formula	space group	functional	volume of the unit cell (80 atoms) [Å³]	volume per atom [Å³]
HfZnSi₂	P2/m	r2SCAN meta-GGA	1255	15.69